r2SCAN meta-GGA gives YPt2Ge3 (yttrium platinum germanide) in C2/m an Y-4d N(EF) per eV per Y atom of 0.36, a Pt-5d N(EF) per eV per Pt atom of 0.13, a Ge-4s N(EF) per eV per Ge atom of 0.039 and a Ge-4p N(EF) per eV per Ge atom of 0.21.

r2SCAN meta-GGA gives the La-Ni-Ir-Ga compound LaNiIrGa2 in I-4m2 a La-5d N(EF) per eV per La atom of 0.99, a La-4f N(EF) per eV per La atom of 0.093, a Ni-3d N(EF) per eV per Ni atom of 0.53, an Ir-5d N(EF) per eV per Ir atom of 0.49, a Ga-4s N(EF) per eV per Ga atom of 0.043 and a Ga-4p N(EF) per eV per Ga atom of 0.44.

r2SCAN meta-GGA predicts that the Sc-Rh-Cu compound Sc3RhCu2 in P-3m1 has a Sc-3d N(EF) per eV per Sc atom of 0.69, a Rh-4d N(EF) per eV per Rh atom of 0.25 and a Cu-3d N(EF) per eV per Cu atom of 0.12.

r2SCAN+rVV10 gives LaI2 (lanthanum iodide) in I4/mmm a La-5d N(EF) per eV per La atom of 0.94, a La-4f N(EF) per eV per La atom of 0.089 and an I-5p N(EF) per eV per I atom of 0.029.

r2SCAN meta-GGA predicts that BaRh6As4 (barium rhodium arsenide) in P-6m2 has a Ba-5d N(EF) per eV per Ba atom of 0.23, a Rh-4d N(EF) per eV per Rh atom of 0.61, an As-4s N(EF) per eV per As atom of 0.028 and an As-4p N(EF) per eV per As atom of 0.28.

r2SCAN meta-GGA predicts that BaIr4B4 in P42/n has a Ba-5d N(EF) per eV per Ba atom of 0.34, an Ir-5d N(EF) per eV per Ir atom of 0.69 and a B-2p N(EF) per eV per B atom of 0.19.

r2SCAN meta-GGA gives Zr10In3Sb3 (zirconium indium antimonide) in P-62m a Zr-4d N(EF) per eV per Zr atom of 0.67, an In-5s N(EF) per eV per In atom of 0.005, an In-5p N(EF) per eV per In atom of 0.094, a Sb-5s N(EF) per eV per Sb atom of 0.005 and a Sb-5p N(EF) per eV per Sb atom of 0.062.

r2SCAN meta-GGA gives fluorite-type ScH2 a Sc-3d N(EF) per eV per Sc atom of 0.61 and a H-1s N(EF) per eV per H atom of 0.004.

r2SCAN meta-GGA gives La2NiRhSn4 in Amm2 a La-5d N(EF) per eV per La atom of 0.55, a La-4f N(EF) per eV per La atom of 0.092, a Ni-3d N(EF) per eV per Ni atom of 0.54, a Rh-4d N(EF) per eV per Rh atom of 0.43, a Sn-5s N(EF) per eV per Sn atom of 0.038 and a Sn-5p N(EF) per eV per Sn atom of 0.26.

r2SCAN+U predicts that YCu3Pd4O12 (yttrium copper palladium oxide) in Im-3 has an Y-4d N(EF) per eV per Y atom of 0.010, a Cu-3d N(EF) per eV per Cu atom of 0.050, a Pd-4d N(EF) per eV per Pd atom of 0.58 and an O-2p N(EF) per eV per O atom of 0.15.

r2SCAN meta-GGA predicts that the Co-Fe-Ga compound Co2FeGa in P4/mmm has a Co-3d N(EF) per eV per Co atom of 0.28, a Fe-3d N(EF) per eV per Fe atom of 0.10, a Ga-4s N(EF) per eV per Ga atom of 0.022 and a Ga-4p N(EF) per eV per Ga atom of 0.12.

r2SCAN meta-GGA gives CaNi2Zn5 in Immm a Ca-3d N(EF) per eV per Ca atom of 0.54, a Ni-3d N(EF) per eV per Ni atom of 0.49 and a Zn-3d N(EF) per eV per Zn atom of 0.009.

r2SCAN meta-GGA predicts that the U-Fe-Ga compound UFeGa in P-62m has a U-6d N(EF) per eV per U atom of 0.56, a U-5f N(EF) per eV per U atom of 1.73, a Fe-3d N(EF) per eV per Fe atom of 0.77, a Ga-4s N(EF) per eV per Ga atom of 0.027 and a Ga-4p N(EF) per eV per Ga atom of 0.29.

r2SCAN meta-GGA predicts that PdSnGe (palladium tin germanide) in F-43m has a Pd-4d N(EF) per eV per Pd atom of 0.21, a Sn-5s N(EF) per eV per Sn atom of 0.11, a Sn-5p N(EF) per eV per Sn atom of 0.27, a Ge-4s N(EF) per eV per Ge atom of 0.082 and a Ge-4p N(EF) per eV per Ge atom of 0.31.

r2SCAN meta-GGA gives the Zr-Pt-Au compound ZrPt2Au in I4/mmm a Zr-4d N(EF) per eV per Zr atom of 0.52, a Pt-5d N(EF) per eV per Pt atom of 0.11 and an Au-5d N(EF) per eV per Au atom of 0.073.

r2SCAN meta-GGA predicts that Y4P3Te in P6_3/mmc has an Y-4d N(EF) per eV per Y atom of 0.31, a P-3p N(EF) per eV per P atom of 0.039, a Te-5s N(EF) per eV per Te atom of 0.003 and a Te-5p N(EF) per eV per Te atom of 0.027.

r2SCAN meta-GGA predicts that Tl2Cu2CrSe4 (thallium copper chromium selenide) in C2/m has a Tl-6s N(EF) per eV per Tl atom of 0.061, a Tl-6p N(EF) per eV per Tl atom of 0.044, a Cu-3d N(EF) per eV per Cu atom of 0.42, a Cr-3d N(EF) per eV per Cr atom of 0.12 and a Se-4p N(EF) per eV per Se atom of 0.50.

r2SCAN meta-GGA gives SrRhPdGe2 in P4/nmm a Sr-4d N(EF) per eV per Sr atom of 0.32, a Rh-4d N(EF) per eV per Rh atom of 0.26, a Pd-4d N(EF) per eV per Pd atom of 0.25, a Ge-4s N(EF) per eV per Ge atom of 0.047 and a Ge-4p N(EF) per eV per Ge atom of 0.37.

r2SCAN meta-GGA gives Sr3Pt4In2 in C2/m a Sr-4d N(EF) per eV per Sr atom of 0.33, a Pt-5d N(EF) per eV per Pt atom of 0.25, an In-5s N(EF) per eV per In atom of 0.070 and an In-5p N(EF) per eV per In atom of 0.68.

r2SCAN meta-GGA gives Ru2TaGe (ruthenium tantalum germanide) in I4/mmm a Ru-4d N(EF) per eV per Ru atom of 0.41, a Ta-5d N(EF) per eV per Ta atom of 0.28, a Ge-4s N(EF) per eV per Ge atom of 0.024 and a Ge-4p N(EF) per eV per Ge atom of 0.13.

r2SCAN meta-GGA predicts that the Mg-Rh-Sn compound Mg3Rh4Sn in R-3m has a Rh-4d N(EF) per eV per Rh atom of 0.43, a Sn-5s N(EF) per eV per Sn atom of 0.035 and a Sn-5p N(EF) per eV per Sn atom of 0.23.

r2SCAN meta-GGA gives SrCuZn2Ga in Imm2 a Sr-4d N(EF) per eV per Sr atom of 0.81, a Cu-3d N(EF) per eV per Cu atom of 0.097, a Zn-3d N(EF) per eV per Zn atom of 0.010, a Ga-4s N(EF) per eV per Ga atom of 0.045 and a Ga-4p N(EF) per eV per Ga atom of 0.60.

r2SCAN meta-GGA gives Zr2Pd2Cu2InGa in P-4m2 a Ga-4p N(EF) per eV per Ga atom of 0.28.

r2SCAN meta-GGA gives the Hf-Ti-Pd-Cu compound HfTiPdCu in P4mm a Hf-5d N(EF) per eV per Hf atom of 0.55, a Ti-3d N(EF) per eV per Ti atom of 0.84, a Pd-4d N(EF) per eV per Pd atom of 0.12 and a Cu-3d N(EF) per eV per Cu atom of 0.046.